Compound, Functional, Remark, n-type SBH [eV], p-type SBH [eV]
Fm-3m TiN(100) on P42/ncm AuBr(001), r2SCAN+rVV10 with HSE06 band edges, this method failed a lab check: a barrier's change between two metals on one substrate, 0.636, 1.87